Computed values

## Ti2SiGe [P21/c], 2 + 2 superlattice
DFT (r2SCAN) results
mean nearest-neighbour (NN) distance of silicon for a coordination number of 9: 2.591 Å
mean nearest-neighbour (NN) distance of germanium for a coordination number of 9: 2.634 Å